First-principles data

Within r2SCAN, tetragonal ScCa3PS3 (No. 123) is found to have a net moment of 0.00 μB/formula unit.

tetragonal V5B2As (No. 140) was studied in PBEsol, where its total magnetic moment equals 0.00 μB/formula unit.

monoclinic Sc3TlS5 (No. 12) was studied in r²SCAN+rVV10, where its total magnetic moment equals 0.00 μB/formula unit.

monoclinic NBBF (NaBe2(BO3)F2) (No. 4) was studied in r2SCAN, where its total spin moment per formula unit equals 0.00 μB.

Within r2SCAN, orthorhombic Nb2HfB4 (No. 71) is found to have a total spin moment of 0.00 μB/formula unit.

cubic Rh3Ce (No. 221) was studied in vdW-DF2, where its net magnetic moment equals 0.00 μB/formula unit.

rhombohedral Al12Mg (No. 148) was studied in r2SCAN, where its total spin moment equals 0.00 μB/formula unit.

Within HSE12, orthorhombic NiPtFe3Mn (No. 25) (remark: another spin order may be lower) is found to have a total spin moment of 14.21 μB per formula unit.

Mn2FeSi (Fm-3m) was studied in LDA (remark: not the ground state), where its total spin moment equals 2.15 μB per formula unit.

Within rev-vdW-DF2, monoclinic niobium disulfide (NbS2) (No. 12) is found to have a total magnetic moment of 0.00 μB per formula unit.

Within r2SCAN, monoclinic Co2Fe4Ti7 (No. 12) (remark: doubtful; another spin order may be lower) is found to have a magnetic moment of 6.22 μB/formula unit.

Within r2SCAN, tetragonal Dy4As3S (No. 139) (remark: 4f moments left out) is found to have a magnetic moment per formula unit of 0.00 μB.

Within r2SCAN, Rb2Mn4O9 (P42/m) (remark: another spin order may be lower) is found to have a net moment of 12.0 μB/formula unit.

Within PBEsol, cubic TlHg2Sr (No. 225) is found to have a total magnetic moment of 0.00 μB per formula unit.

monoclinic AuPtTeO6 (No. 15) was studied in r2SCAN, where its net moment per formula unit equals 0.00 μB.

hexagonal ditungsten trinitride was studied in r2SCAN, where its magnetic moment per formula unit equals 0.00 μB.

Within r2SCAN, tetragonal Pt5Rh4Mn4 (No. 87) is found to have a net magnetic moment of 0.00 μB/formula unit.

MgZnGe3Te5 (R3m) was studied in r²SCAN+rVV10, where its magnetic moment equals 0.00 μB per formula unit.

Within r2SCAN, trigonal dimolybdenum carbide (Mo2C) (No. 162) is found to have a total magnetic moment of 0.00 μB per formula unit.

Within PBEsol, tetragonal AlNi8 (No. 139) is found to have a magnetic moment of 2.87 μB/formula unit.

Within r2SCAN, Y4MnFe3O12 (P21/c) is found to have a net moment per formula unit of 0.00 μB.

tetragonal BaCdN12 (No. 121) was studied in r2SCAN, where its magnetic moment per formula unit equals 0.00 μB.

cubic Ag24BiO32P7 (No. 197) was studied in HSEsol, where its net moment per formula unit equals 0.00 μB.

Ni3Pt (P63/mmc) was studied in optPBE-vdW, where its net moment per formula unit equals 2.34 μB.

cubic RuHfPb2O6 (No. 225) was studied in PBE (remark: another spin order may be lower), where its total spin moment per formula unit equals 2.00 μB.

tetragonal Sn2GeO6 (No. 136) was studied in PBE, where its total magnetic moment equals 0.00 μB per formula unit.

Within r2SCAN, orthorhombic AlCuCo2 (No. 69) (remark: another spin order may be lower) is found to have a total spin moment per formula unit of 2.89 μB.

Within MVS, tetragonal CuPt4Cr3 (No. 123) (remark: not the ground state; doubtful) is found to have a magnetic moment per formula unit of 9.22 μB.

CoBi3 (R32) was studied in r²SCAN+rVV10 (remark: the magnetic order is undecided), where its total spin moment equals 1.90 μB per formula unit.

Within r2SCAN, orthorhombic dimanganese phosphide (Mn2P) (No. 62) (remark: the magnetic order is undecided) is found to have a net magnetic moment of 5.1 μB/formula unit.

Within HSE03, trigonal Al2NiCo2Ru (No. 156) (remark: another spin order may be lower) is found to have a magnetic moment per formula unit of 2.93 μB.

Within HSE06, monoclinic aluminum orthoborate (AlBO3) (No. 9) is found to have a net moment of 0.00 μB/formula unit.